Simulation summary

With r2SCAN+rVV10, we obtain for RaCu (R-3m, No. 166) a magnetic moment of 0.00 μB per formula unit.
With r2SCAN, we obtain for La3NiGa (Pmc21) a total spin moment per formula unit of 0.00 μB.
Calculations on CaZn2N2 (P-3m1, No. 164) with r2SCAN+rVV10 yield a magnetic moment of 0.00 μB/formula unit.
With r2SCAN+U+rVV10, we obtain for Cu2InCl6 (C2/c, No. 15) a net moment per formula unit of 1.00 μB.
Calculations on LuRuGe (Pnma, No. 62) with r2SCAN yield a magnetic moment per formula unit of 0.00 μB.
With LDA, we obtain for Mn2CrSe6 (C2/m, No. 12) a net moment per formula unit of 8.08 μB.
Calculations on Mn2FeNi2CoAl2 (P-4m2, No. 115) with PBEsol+SOC (remark: another spin order may be lower) yield a net magnetic moment of 8.91 μB/formula unit.
With r2SCAN, we obtain for Na2MgMn3O8 (R-3m, No. 166) (remark: another spin order may be lower) a net moment per formula unit of 9.00 μB.
With PBE+U, we obtain for CsMnBr3 (P63/mmc, No. 194) (remark: in its own antiferromagnetic order) a magnetic moment per formula unit of 0.00 μB.
Calculations on BaGe2O5 (Cmce, No. 64) with r2SCAN yield a total magnetic moment per formula unit of 0.00 μ_B.
With r2SCAN, we obtain for KBr (P63/mmc, No. 194) a net magnetic moment of 0.00 μB per formula unit.
Calculations on Bi7Al8W(BO3)16 (C2, No. 5) with r2SCAN (remark: the magnetic order is undecided) yield a net moment of 3.00 μB/formula unit.